Formula  Space group  Case  Functional  Remark  E_f [eV/atom]
Co2Ni3Al3  P4/mmm  -  DFT (r2SCAN)  -  -0.34
Y3Sc3AsTe5  Cm  -  r²SCAN+rVV10  -  -1.52
BaCdZnBi2  Cmc21  -  DFT (r2SCAN)  -  -0.43
MgPt2Ge  Pnma  -  r²SCAN+rVV10  -  -0.58
Hf2TiS2Se4  C2/m  -  r²SCAN+rVV10  doubtful: it includes the strain energy of another functional's geometry  -1.57
ScRhAl2  Cmcm  -  DFT (r2SCAN)  -  -0.86
Bi5Se8  F-43m  -  r²SCAN+rVV10  -  -0.30
ordered YSn0.5Ge0.5  C2/m  2 + 2 superlattice  DFT (r2SCAN)  -  -0.92